First-principles data

MgTaPt₆ (space group P4/mmm) / r2SCAN (remark: metallic, and in good metals electrons carry most of the heat) / B/G ratio: 2.29 / longitudinal sound velocity: 4.50 km s⁻¹ / vt: 2.36 km s⁻¹ / average acoustic velocity: 2.64 km s⁻¹ / Debye temperature θD: 317 K / κL,min: 0.83 W/mK
Sr₂RhPt₃Zn₄ (space group P4̄m2) / r2SCAN (remark: metallic, and in good metals electrons carry most of the heat) / B/G ratio: 3.36 / longitudinal sound velocity: 3.78 km s⁻¹ / vt: 1.74 km s⁻¹ / average acoustic velocity: 1.96 km s⁻¹ / Debye temperature θD: 218 K / κL,min: 0.56 W/mK
Ca₂Mg₅Zn₅ (space group Pmmm) / r2SCAN (remark: metallic, and in good metals electrons carry most of the heat) / B/G ratio: 1.28 / longitudinal sound velocity: 5.17 km s⁻¹ / vt: 3.19 km s⁻¹ / average acoustic velocity: 3.52 km s⁻¹ / Debye temperature θD: 380 K / κL,min: 0.85 W/mK
BiGeTe3 (space group P-31m) / r2SCAN+rVV10 / B/G ratio: 1.84 / longitudinal sound velocity: 2.52 km s⁻¹ / vt: 1.41 km s⁻¹ / average acoustic velocity: 1.57 km s⁻¹ / Debye temperature θD: 145 K / κL,min: 0.28 W/mK